Calculated properties

Formula  Symmetry  Method  Remark  Mixing enthalpy with respect to P1 In5SnSb3Te and P1 In5SnBi3Te [meV per atom]
In5SnBi2SbTe  P1  r2SCANh  doubtful: it includes the strain energy of another functional's geometry  1.626